Br2Cl2Nb (space group Immm, #71), temperature: 300, mass of: Br, mass: 35.5; Boltzmann equation in r²SCAN+rVV10, with Br's mass set to 35.5; mean lattice thermal conductivity at 300 K by the Boltzmann equation in r2SCAN, with one element's mass changed 2.13 W/(m K); lattice thermal conductivity in its best direction at 300 K by the Boltzmann equation in r2SCAN, with one element's mass changed 5.01 W/(m K); lattice thermal conductivity in its worst direction at 300 K by the Boltzmann equation in r2SCAN, with one element's mass changed 0.60 W/(m K); ratio of the best direction's lattice thermal conductivity to the worst's at 300 K by the Boltzmann equation in r2SCAN, with one element's mass changed 8.39; mean lattice thermal conductivity with one isotope of each element at 300 K by the Boltzmann equation in r2SCAN, with one element's mass changed 2.16 W/(m K); mean width of the phonons, as a share of their frequency, at 300 K by the Boltzmann equation in r2SCAN, with one element's mass changed 2.41 %
MgZnBe2S4 (space group I-4), temperature: 300, grain: 20, mass of: Zn, mass: 24.3; Boltzmann equation in r²SCAN, with Zn's mass set to 24.3; mean lattice thermal conductivity at 300 K by the Boltzmann equation in r2SCAN, with one element's mass changed 28.56 W/(m K); lattice thermal conductivity in its best direction at 300 K by the Boltzmann equation in r2SCAN, with one element's mass changed 29.58 W/(m K); lattice thermal conductivity in its worst direction at 300 K by the Boltzmann equation in r2SCAN, with one element's mass changed 26.52 W/(m K); ratio of the best direction's lattice thermal conductivity to the worst's at 300 K by the Boltzmann equation in r2SCAN, with one element's mass changed 1.12; mean lattice thermal conductivity with one isotope of each element at 300 K by the Boltzmann equation in r2SCAN, with one element's mass changed 29.59 W/(m K); mean width of the phonons, as a share of their frequency, at 300 K by the Boltzmann equation in r2SCAN, with one element's mass changed 0.57 %
Sc6IrO12 (space group R-3), temperature: 300, mass of: Ir, mass: 45.0; Boltzmann equation in r²SCAN, with Ir's mass set to 45 (remark: without scattering by spins); mean lattice thermal conductivity at 300 K by the Boltzmann equation in r2SCAN, with one element's mass changed 6.70 W/(m K); lattice thermal conductivity in its best direction at 300 K by the Boltzmann equation in r2SCAN, with one element's mass changed 8.20 W/(m K); lattice thermal conductivity in its worst direction at 300 K by the Boltzmann equation in r2SCAN, with one element's mass changed 5.95 W/(m K); ratio of the best direction's lattice thermal conductivity to the worst's at 300 K by the Boltzmann equation in r2SCAN, with one element's mass changed 1.38; mean lattice thermal conductivity with one isotope of each element at 300 K by the Boltzmann equation in r2SCAN, with one element's mass changed 6.71 W/(m K); lattice thermal conductivity along a at 300 K by the Boltzmann equation in r2SCAN, with one element's mass changed 5.95 W/(m K)